{"compound": "CoNiGeAs", "space_group": "Pmn21", "method": "r2SCAN meta-GGA", "total spin moment [μB/formula unit]": 0.63}
{"compound": "KLaSiS4", "space_group": "P21/m", "method": "GGA-PBE", "total magnetic moment per formula unit [μB]": 0.00}
{"compound": "sulvanite-type Cu3TaTe4", "method": "r2SCAN meta-GGA", "net moment per formula unit [μB]": 0.00}
{"compound": "HfTiN2", "space_group": "R-3m", "method": "r2SCAN meta-GGA", "net moment [μB/formula unit]": 0.00}
{"compound": "rubidium titanium chloride RbTiCl3", "space_group": "Cmcm", "method": "r2SCAN+rVV10", "magnetic moment [μB/formula unit]": 0.00}
{"compound": "cesium chromium sulfide CsCr3S3", "space_group": "P63/m", "method": "r2SCAN meta-GGA", "net magnetic moment [μB per formula unit]": 0.00}
{"compound": "barium scandium aluminum oxide Ba3ScAl2O8", "space_group": "C2/m", "method": "r2SCAN meta-GGA", "net magnetic moment [μB/formula unit]": 1.00}
{"compound": "PbCuF4", "space_group": "C2/m", "method": "HSE06 hybrid DFT", "remark": "another spin order may be lower", "magnetic moment [μB per formula unit]": 1.00}
{"compound": "chalcopyrite CdGeP2", "space_group": "I-42d", "method": "HSE06 hybrid DFT", "net magnetic moment [μB/formula unit]": 0.00}
{"compound": "Be3H2F4", "space_group": "C2", "method": "r2SCAN+rVV10", "magnetic moment [μB per formula unit]": 0.00}
{"compound": "lithium europium beryllium fluoride LiEuBeF5", "space_group": "P3", "method": "r2SCAN meta-GGA", "remark": "the magnetic order is undecided", "magnetic moment [μB/formula unit]": 7.00}
{"compound": "chromium vanadium sulfide CrVS4", "space_group": "P-6m2", "method": "LDA (VWN)", "net moment per formula unit [μB]": 0.00}
{"compound": "CrRu2Ir", "space_group": "P4/mmm", "method": "r2SCAN meta-GGA", "net moment [μB/formula unit]": 0.77}
{"compound": "Hf4Ga2C3", "space_group": "R-3m", "method": "r2SCAN meta-GGA", "magnetic moment [μB per formula unit]": 0.00}
{"compound": "Li2PbF6", "space_group": "P-31m", "method": "r2SCAN meta-GGA", "magnetic moment [μB/formula unit]": 0.00}
{"compound": "vanadium oxide V5O8", "space_group": "Pbca", "method": "r2SCAN+U", "magnetic moment [μB/formula unit]": 9.00}
{"compound": "rubidium gold chloride RbAuCl3", "space_group": "C2/m", "method": "optB86b-vdW", "total spin moment per formula unit [μB]": 0.00}
{"compound": "MgMn3Fe8O16", "space_group": "R3m", "method": "r2SCAN+U", "net magnetic moment per formula unit [μB]": 15.00}
{"compound": "scandium hafnium nitride Sc3HfN", "space_group": "P63/mmc", "method": "r2SCAN meta-GGA", "magnetic moment [μB/formula unit]": 0.00}
{"compound": "Fe-Cu compound FeCu8", "space_group": "I4/mmm", "method": "optB88-vdW", "remark": "not the ground state", "total spin moment per formula unit [μB]": 2.77}
{"compound": "Ti-Fe compound Ti2Fe", "space_group": "Cmcm", "method": "r2SCAN meta-GGA", "magnetic moment [μB/formula unit]": 0.00}
{"compound": "EuAuAs", "space_group": "P63/mmc", "method": "HISS", "net moment [μB/formula unit]": 7.00}
{"compound": "MgAl2Ge2O8", "space_group": "Cmce", "method": "r2SCAN meta-GGA", "magnetic moment [μB per formula unit]": 0.00}
{"compound": "V2TeO7", "space_group": "P21212", "method": "r2SCAN meta-GGA", "magnetic moment [μB per formula unit]": 0.00}
{"compound": "GaCr3S6", "space_group": "I41/amd", "method": "r2SCAN meta-GGA", "total magnetic moment per formula unit [μB]": 0.00}
{"compound": "nickel boride Ni5B2", "space_group": "Cmmm", "method": "r2SCAN meta-GGA", "remark": "another spin order may be lower", "magnetic moment per formula unit [μB]": 1.76}
{"compound": "chromium oxide CrO2", "space_group": "Pa-3", "method": "r2SCAN+rVV10", "magnetic moment per formula unit [μB]": 2.00}
{"compound": "strontium cobalt manganese oxide Sr5Co2MnO10", "space_group": "Cm", "method": "PBE+U", "remark": "another spin order may be lower", "total magnetic moment [μB per formula unit]": 11.00}
{"compound": "(O2)Zn2F5", "space_group": "Cmmm", "method": "r2SCAN meta-GGA", "magnetic moment per formula unit [μB]": 1.00}
{"compound": "Cu-Ag-Au compound CuAg2Au3", "space_group": "P4/mmm", "method": "r2SCAN meta-GGA", "total spin moment [μB per formula unit]": 0.00}
{"compound": "Pd-Au-Ni compound PdAu5Ni4", "space_group": "Cmmm", "method": "HSE06 hybrid DFT", "remark": "another spin order may be lower", "magnetic moment [μB per formula unit]": 4.09}
{"compound": "silver manganese titanium telluride AgMnTiTe4", "space_group": "Imma", "method": "r2SCAN meta-GGA", "net magnetic moment per formula unit [μB]": 0.00}